Sc2HfIr2Au2 in I4/mmm; DFT-r2SCAN; net moment per formula unit: 0.00 μB
MnCr<sub>2</sub>VTe<sub>6</sub> in R-3; DFT-r2SCAN; net moment per formula unit: 12.13 μB
GdCl in R-3m; DFT-r2SCAN; net moment per formula unit: 7.9 μB
ScInTe<sub>3</sub> in Cmc2<sub>1</sub>; r2SCANh; net moment per formula unit: 0.00 μB
Ta<sub>10</sub>CoIr in C2/m; SCAN+rVV10 (remark: another spin order may be lower); net moment per formula unit: 0.89 μB
TlAs in F-43m; DFT-r2SCAN; net moment per formula unit: 0.00 μB
Ag<sub>8</sub>Hg<sub>16</sub>In<sub>7</sub>MoSe<sub>32</sub> in P1; r2SCAN+rVV10; net moment per formula unit: 0.00 μB
calcite-type AlBO<sub>3</sub>; r2SCAN+rVV10; net moment per formula unit: 0.00 μB